Computed values

Compound  Space group  System  Theory  Lowest q = 0 optical phonon frequency ν_opt (minus sign if imaginary) [1/cm]
ScPtCuIn  F-43m  -  GGA-PBEsol  83.07
Pt7Ni2  P-31m  pressure: 7.5 GPa  MEAM (force field)  79.32